First-principles data

MACE-MPA-0 (machine-learned potential) predicts that Ga₂ZnMgBa (space group C2) has a transverse sound velocity vt of the polycrystalline aggregate of 2.126 km/s and a ΘD (elastic) of 241.8 K.
PBEsol predicts that TlSrClBr₂ (space group P2₁/m) has a transverse sound velocity vt of the polycrystalline aggregate of 1.176 km/s and a ΘD (elastic) of 121.8 K.